[DD-RSH-CAM] YSc5N6 in C2/m, interstitial H: (0/+) charge transition level above the VBM = 0.97 eV, (0/+) charge transition level below the CBM = 0.00 eV
[DFT (r2SCAN)] monoclinic Y₂Co₂B₂C in C2/m: interband ε2 at 0.5 eV = 49, interband ε2 at 0.75 eV = 34, interband ε2 at 1 eV = 24, interband ε2 at 1.25 eV = 25, interband ε2 at 1.5 eV = 23, interband ε2 at 2 eV = 16
[r2SCAN+rVV10] cubic Ta(110) grown on rhombohedral CaGa₂As₂(112̄0), lattice match 2 (remark: this method failed a lab check: work of separation): interface separation energy = 2.64 J/m2
[r2SCAN+U] rhombohedral CaPu(BO₃)₂ in R3̄: magnetic moment on the plutonium atom = 3.61 μ_B
[PBEsol+D3(BJ)] rhombohedral Cd₃HgS₂Te₂ in R3m (remark: without LO-TO splitting): highest-frequency Γ mode without LO–TO splitting = 300 cm⁻¹
[DFT (r2SCAN)] orthorhombic Sc₂PtAu in Pmc2₁: density of states at the Fermi energy = 0.64 per eV per atom
[DFT (r2SCAN)] tetragonal BaZn₂Si₂ in I4/mmm: formation energy per atom = -0.35 eV atom⁻¹
[r2SCAN+rVV10] trigonal CdGeTeO₆ in P312, (112̄0) facet, 7.6 Å thick film: surface energy = 1.69 J/m2
[DFT (r2SCAN)] tetragonal IrCu₂Ni in I4/mmm: atomic volume = 12.1 A^3/atom
[HSEsol] tetragonal CsRb₂BiO₄ in I4̄2m: atomic volume = 24.1 A^3/atom
[hybrid DFT (HSE06)] trigonal SnSiC in P3̄m1, uniaxial strain ε = -3% along [11̄00] (remark: doubtful): calculated min. direct gap = 0.429 eV
[BEEF-vdW] triclinic Tl₂Cu₂ZrS₄ in P1̄, Sb_S (3-fold site), 1/12 substitution (remark: doubtful: the moment doesn't fit the electron count, so bands are partly filled on this k-mesh): net spin magnetisation per cell = 0.777 μ_B, maximum local spin moment = 0.094 μ_B
[r2SCAN+rVV10] CaLa2Te3 in P-3m1: intensity reflection coefficient at 450 nm = 17 %, intensity reflection coefficient at 550 nm = 15 %, intensity reflection coefficient at 633 nm = 19 %, intensity reflection coefficient at 650 nm = 19 %
[DFT (r2SCAN)] monoclinic Al₂Ti₇O₁₅ in C2/m, (0 0 1) facet, outermost layer a half-occupied layer of O, subsurface 2 O: surface energy = 1.02 J/m2
[PBEsol+DMFT] tetragonal SrNiGeN in P4/nmm, (1 0 0) facet, 3.8 Å thick film: largest persistent d-electron local moment in the paramagnet = 0.000 μ_B, largest instantaneous d-electron local moment = 0.598 μ_B, ratio of the quasiparticle effective mass to the band mass = 1.004
[DFT (r2SCAN)] monoclinic Pd₂Au₃In₂ in C2/m: lightness (L*) = 79, CIELAB a* (+ red, − green) = 5, color parameter b* = 6, C* value in CIELAB color space = 8